Calculated properties

crystal; symmetry; method; total magnetic moment [μB per formula unit]
LuPd2Cu2; Cmmm; DFT (PBEsol); 0.00
Mo2CrPtN; #123; WC; 0.47
HgZnAs4; #5; r2SCAN+rVV10; 0.00
CaPd4As2; #136; r2SCAN meta-GGA; 0.00
AgCdAlTe3; #8; r2SCAN meta-GGA; 0.00
IrCo4; #87; r2SCAN meta-GGA; 8.27
Fe2CoNi; #123; DFT (PBE); 7.97
NiSiP; #14; DFT (PBE); 0.00